First-principles data

NdNi4In (F-43m) by DFT (r2SCAN) (remark: 4f moments left out) => magnetic moment 0.00 μB per formula unit
Ni<sub>9</sub>GaAl<sub>2</sub> (P4/mmm) by DFT (r2SCAN) => total magnetic moment 2.75 μB per formula unit